Computed values

At the r2SCAN meta-GGA level, RaSrNb4N8 in P-31m shows a unit-cell volume (Z = 1) of 240.5 Å³.
According to r2SCAN+SOC, AlPtNb6 in Pm-3 has a unit-cell volume (8 atoms) of 138.6 Å³.
According to PW91, TiPtSi in F-43m has a unit-cell volume (12 atoms) of 205.6 Å³.
According to r2SCAN meta-GGA, MgZrO3 in R3c has a unit-cell volume (hexagonal axes, 30 atoms) of 344.7 Å³.
At the HSE06 hybrid DFT level, Mg2AgGaS4 in I-42m shows a unit-cell volume of 354.9 Å³, a number of atoms in the cell of 16 and a volume per atom of 22.18 Å³.
At the HSE06 hybrid DFT level, Mg2Ba2As2O in I4/mmm shows a unit-cell volume of 331.3 Å³, a number of atoms in the cell of 14 and a volume per atom of 23.66 Å³.
According to r2SCAN meta-GGA, BaMg2Cd4 in I4/mmm has a unit-cell volume (14 atoms) of 352.4 Å³ and a volume per atom of 25.17 Å³.
At the GGA-PBEsol level, Al4Au4TiZr3 in C2/m shows a unit-cell volume of 418.5 Å³ and a number of formula units Z of 2.
According to r2SCAN0, Nb8Al7MnO31F in Pm has a unit-cell volume (Z = 1) of 565.4 Å³.
At the GGA-PBEsol level, AgLaSb2 in P4/nmm shows a unit-cell volume of 204.2 Å³ and a number of formula units Z of 2.
According to PET-MAD-S 1.6 (machine-learned potential), Hg3CdS2Se2 in Amm2 has a unit-cell volume of 443.5 Å³, a number of formula units Z of 2 and a volume per atom of 27.72 Å³.
According to r2SCAN+D3(BJ), In4TeSe2S in Pm has a unit-cell volume of 245.6 Å³ and a number of formula units Z of 1.
According to revTPSS, Pt4Pd5Mg2 in P-1 has a unit-cell volume of 164.4 Å³, a number of formula units Z of 1 and a volume per atom of 14.95 Å³.
At the MACE-MPA-0+D3(BJ) (machine-learned potential) level, Sc3LaS6 in Imm2 shows a unit-cell volume of 436.5 Å³, a number of atoms in the cell of 20 and a volume per atom of 21.83 Å³.
At the AM05 level, MgCa in R-3m shows a unit-cell volume (hexagonal axes) of 191.5 Å³, a number of formula units Z of 3 and a volume per atom of 31.92 Å³.
At the DFT-LDA level, In5AlN6 in P3m1 shows a unit-cell volume (12 atoms) of 174.1 Å³.
According to MACE-MPA-0 (machine-learned potential), AgHf2 in I4/mmm has a unit-cell volume (Z = 2) of 123.4 Å³ and a volume per atom of 20.57 Å³.
At the BLYP level, Pt2HfSc2 in P-3m1 shows a unit-cell volume of 107.2 Å³ and a number of atoms in the cell of 5.
At the GGA-PBEsol level, Zr3Mn2Zn in P4/mmm shows a unit-cell volume of 98.26 Å³ and a number of formula units Z of 1.
According to GGA-PBEsol, α-LaC2 has a unit-cell volume of 98.87 Å³ and a number of formula units Z of 2.
At the r2SCAN meta-GGA level, Li2GeSe3 in Pmmn shows a unit-cell volume (12 atoms) of 304.8 Å³.
According to r2SCAN meta-GGA, BiAu2La5 in I4/mcm has a unit-cell volume of 1011 Å³ and a number of formula units Z of 4.
According to r2SCAN+U, GeVO4 in Pmmm has a unit-cell volume of 229.7 Å³ and a number of formula units Z of 4.
According to PET-MAD-S 1.6 (machine-learned potential), Na6ZnGa2 in C2/m has a unit-cell volume (Z = 2) of 471.1 Å³ and a volume per atom of 26.17 Å³.
At the PET-OMAD-S (machine-learned potential) level, AlIn2Sb3 in Imm2 shows a unit-cell volume of 1231 Å³ and a number of atoms in the cell of 48.
According to r2SCAN+U, InNi2SbO6 in R3 has a unit-cell volume (hexagonal axes, Z = 3) of 334.5 Å³ and a volume per atom of 11.15 Å³.
At the DFT-LDA level, Bi2Te3 in R-3m shows a unit-cell volume (hexagonal axes, 15 atoms) of 497.3 Å³.
At the GGA-PBEsol level, L10 HgPt shows a unit-cell volume (Z = 1) of 34.32 Å³.
According to GGA-PBE, GdSi in Pnma has a unit-cell volume of 178.7 Å³ and a number of formula units Z of 4.
At the vdW-DF3-opt2 level, alpha-VNaO3 shows a unit-cell volume of 557.2 Å³ and a number of atoms in the cell of 40.
At the PET-MAD-S 1.6 (machine-learned potential) level, VTiTa2C4 in C2/m shows a unit-cell volume (16 atoms) of 165.2 Å³.
According to r2SCAN meta-GGA, Zn3Cd in Pm-3m has a unit-cell volume (4 atoms) of 65.04 Å³.